Computed values

Crystal & Symmetry & Method & Result \\
\hline
Au$_2$Ti & I4/mmm, tetragonal & DFT-PBEsol & unit-cell volume (6 atoms) 99.56 Å³ \\
NbNaO$_2$ & P3m1, trigonal & DFT-PBE & conventional cell volume 93.45 Å³; number of formula units Z 2 \\
Au$_3$CuPd & Cm, monoclinic & EAM (force field) & unit-cell volume 155.4 Å³; number of formula units Z 2 \\
TbPd2Cd4 & I4/mmm & DFT (r2SCAN) & volume of the conventional unit cell (Z = 2) 277.9 Å³ \\
MnVS3 & C2/m & rev-vdW-DF2 & unit cell volume (Z = 4) 378.0 Å³; volume per atom 18.90 Å³ \\
caesium tribromide (CsBr$_3$) & P-1, triclinic & DFT (r2SCAN) & unit cell volume (Z = 2) 384.9 Å³ \\
ZnCdSSe & Pmm2, orthorhombic & SevenNet-l3i5 (machine-learned potential) & cell volume 198.0 Å³; number of formula units Z 2 \\
CrTa$_4$ & I4/m, tetragonal & DFT (r2SCAN) & volume of the conventional unit cell (Z = 2) 167.9 Å³ \\